Compound & Space group & Method & Result \\
\hline
Pt$_7$GaGe$_2$Bi$_2$ & I4/mmm & r²SCAN & partial DOS of Pt 5d states at E$_F$ per eV and Pt atom 0.40; partial DOS of Ga 4s states at E$_F$ per eV and Ga atom 0.22; partial DOS of Ga 4p states at E$_F$ per eV and Ga atom 0.20; partial DOS of Ge 4s states at E$_F$ per eV and Ge atom 0.056; partial DOS of Ge 4p states at E$_F$ per eV and Ge atom 0.50; partial DOS of Bi 6s states at E$_F$ per eV and Bi atom 0.051 \\
Mg6RhIn & R-3m & r²SCAN & partial DOS of Rh 4d states at E$_F$ per eV and Rh atom 0.37; partial DOS of In 5s states at E$_F$ per eV and In atom 0.077; partial DOS of In 5p states at E$_F$ per eV and In atom 0.48 \\
Nb$_3$FeN & Cmcm & r²SCAN & partial DOS of Nb 4d states at E$_F$ per eV and Nb atom 0.72; partial DOS of Fe 3d states at E$_F$ per eV and Fe atom 0.85; partial DOS of N 2p states at E$_F$ per eV and N atom 0.056 \\
LaPd4In2Ga & R-3m & r²SCAN & partial DOS of Ga 4p states at E$_F$ per eV and Ga atom 0.33 \\
LaTiPt2Zn & I-4m2 & r²SCAN & partial DOS of La 5d states at E$_F$ per eV and La atom 0.92; partial DOS of La 4f states at E$_F$ per eV and La atom 0.11; partial DOS of Ti 3d states at E$_F$ per eV and Ti atom 2.06; partial DOS of Pt 5d states at E$_F$ per eV and Pt atom 0.24; partial DOS of Zn 3d states at E$_F$ per eV and Zn atom 0.008 \\
YAu4In & Cmmm & r²SCAN & partial DOS of Y 4d states at E$_F$ per eV and Y atom 0.64; partial DOS of Au 5d states at E$_F$ per eV and Au atom 0.053; partial DOS of In 5s states at E$_F$ per eV and In atom 0.087; partial DOS of In 5p states at E$_F$ per eV and In atom 0.35 \\
Ca$_2$Ag$_6$P$_5$ & I4/mmm & r²SCAN & partial DOS of Ca 3d states at E$_F$ per eV and Ca atom 0.065; partial DOS of Ag 4d states at E$_F$ per eV and Ag atom 0.058; partial DOS of P 3p states at E$_F$ per eV and P atom 0.29 \\
Sc$_3$Pd$_2$ & P4/mbm & r²SCAN & partial DOS of Sc 3d states at E$_F$ per eV and Sc atom 0.82; partial DOS of Pd 4d states at E$_F$ per eV and Pd atom 0.10 \\